Calculated properties

We ran PBEsol on the (11$\bar{2}$0) facet of LuCuS$_{2}$ in P3m1 (film thickness 5.7 Å) and found that its surface ionisation energy is 4.7 eV. When a nanosheet of rhombohedral chromic chloride in R$\bar{3}$ (2-layer) is calculated with r2SCAN, the surface ionisation energy is 7.4 eV. We ran r2SCAN on the (110) facet of cubic perovskite BaPaO$_{3}$ and found that its surface ionisation energy is 2.7 eV. When a nanosheet of PAsO$_{4}$ in Pnma (2-layer) is calculated with LDA, the surface ionisation energy is 9.0 eV. We ran r2SCAN on a nanosheet of BiSbS$_{3}$ (remark: doubtful) and found that its ionisation energy is 6.2 eV. When the (110) facet of zinc-blende carborundum (9.3 Å film with H-terminated surfaces) is calculated with optB88-vdW, the surface ionisation energy is 5.4 eV. When a nanosheet of LiO$_{4}$Cl is calculated with PBE0@PBE, the ionisation energy is 9.7 eV. We ran PBE on the (11$\bar{2}$0) facet of ordered Sc$_{0.75}$In$_{0.25}$N in R$\bar{3}$m (film thickness 6.5 Å) and found that its surface ionisation energy is 4.0 eV. When the (11$\bar{2}$0) facet of In$_{2}$GaSbAs$_{2}$ in P3m1 (film thickness 6.5 Å) is calculated with PW91, the surface ionisation energy is 4.8 eV. When a nanosheet of ordered In$_{0.5}$Ga$_{0.5}$Se in P$\bar{3}$m1 (2-layer) is calculated with r2SCAN+D4, the surface ionisation energy is 5.7 eV. When the (11$\bar{2}$0) facet of CuPt-ordered InAs$_{0.5}$Sb$_{0.5}$ in R3m (film thickness 11.1 Å) is calculated with PBE, the surface ionisation energy is 4.6 eV. When a nanosheet of chromium silicon tritelluride (strained +1% along both in-plane axes) is calculated with HSE06, the ionisation energy is 5.5 eV. We ran PW91 on a nanosheet of Bi$_{2}$InSbTe$_{6}$ (strained +1.5% along both in-plane axes) (remark: doubtful) and found that its ionisation energy is 5.4 eV. When the (001) facet of calcium dicarbide in I4/mmm (film thickness 12.7 Å) is calculated with PBEsol, the surface ionisation energy is 6.0 eV. We ran PBE+D3(BJ) on the (11$\bar{2}$0) facet of ordered KCl$_{0.5}$Br$_{0.5}$ in R$\bar{3}$m (film thickness 4.5 Å) and found that its surface ionisation energy is 5.9 eV. We ran r2SCAN on the (11$\bar{2}$0) facet of CaCd$_{2}$P$_{2}$ in P$\bar{3}$m1 (film thickness 8.6 Å) and found that its surface ionisation energy is 4.5 eV.